formula, space group, functional, result
sulvanite-type copper vanadium telluride, -, r2SCAN+rVV10, unit-cell volume (Z = 1) 199.8 Å³; volume per atom 24.97 Å³
Mo₃Nb₂, "C2/m, No. 12", MACE-MPA-0 (machine-learned potential), unit cell volume (10 atoms) 166.0 Å³
CoGe₂Ti, "P4/nmm, No. 129", r2SCAN+rVV10, unit-cell volume (8 atoms) 113.4 Å³; volume per atom 14.17 Å³
HfSbSnTa₅, "Pmm2, No. 25", r²SCAN, conventional cell volume 151.0 Å³; number of formula units Z 1
GaLiMgZn₂, "I4̄m2, No. 119", HISS, cell volume V 192.2 Å³; number of atoms in the cell 10
I₄In₂Sn, "C2/m, No. 12", GGA-PBEsol, unit cell volume (Z = 2) 599.5 Å³; volume per atom 42.82 Å³
ordered Ti₂IrSi₁.₅Ge₀.₅, "Amm2, No. 38", GGA-PBEsol, cell volume 291.9 Å³; number of atoms in the cell 20; volume per atom 14.60 Å³
Zr2CoPtSi2, C2/m, HISS, cell volume 183.4 Å³; number of formula units Z 2; volume per atom 15.28 Å³
PdSi₆₄, "P4̄3m, No. 215", r²SCAN, unit-cell volume (65 atoms) 1299 Å³
NaNbO₆SrTi, "F4̄3m, No. 216", r²SCAN, conventional cell volume 485.4 Å³; number of atoms in the cell 40
AsTiZr, "Pnma, No. 62", GGA-PBEsol, unit cell volume (Z = 4) 206.5 Å³
As₂Ga₄PSb, "Cm, No. 8", PET-MAD-S 1.6+D3(BJ) (machine-learned potential), cell volume V 371.1 Å³; number of formula units Z 2
Ti2IrBe, Fm-3m, r²SCAN, volume of the conventional unit cell 226.2 Å³; number of atoms in the cell 16
ordered In₀.₅Al₀.₅N, "P3m1, No. 156", LDA, unit cell volume (4 atoms) 50.58 Å³; volume per atom 12.64 Å³
CeClTe, "P4/nmm, No. 129", GGA-PBEsol, unit cell volume 157.4 Å³; number of formula units Z 2
Co₄P₂Zr, "P4₂/mnm, No. 136", GGA-PBEsol, volume of the conventional unit cell (Z = 2) 162.1 Å³
trigonal strontium digermanide, -, rev-vdW-DF2, cell volume V (3 atoms) 76.11 Å³
HfMg₂Sc₂, "P6₃/mmc, No. 194", r²SCAN, cell volume V (Z = 2) 237.2 Å³
Co₅CuTi₆, "Immm, No. 71", MACE-MPA-0 (machine-learned potential), unit cell volume (24 atoms) 322.0 Å³; volume per atom 13.42 Å³
aluminum antimonide (AlSb), "F4̄3m, No. 216", LDA, volume of the conventional unit cell 227.0 Å³; number of formula units Z 4
AsCd₃I₃, "P3m1, No. 156", r2SCAN+rVV10, volume of the conventional unit cell 241.8 Å³; number of formula units Z 1; volume per atom 34.54 Å³
In₃Mn₃O₁₂SbTi, "R3, No. 146", r2SCAN+U, "unit cell volume (hexagonal axes, 60 atoms) 711.6 Å³"
rhombohedral AlBiO₃, -, AM05, "cell volume (hexagonal axes, 30 atoms) 329.0 Å³; volume per atom 10.97 Å³"
AgCd2GaO4, Aem2, r²SCAN, volume of the unit cell (Z = 4) 480.8 Å³